compound & symmetry & method & computed least direct gap [eV] & quasiparticle weight at valence top & quasiparticle weight at conduction bottom & computed band gap with spin-orbit coupling [eV] & computed least direct gap with spin-orbit coupling [eV] \\
\hline
Mg₄P₆N₁₂Te & I4̄3m & GW (G0W0@r2SCAN) & 7.01 & 0.81 & 0.84 & 6.87 & 6.87 \\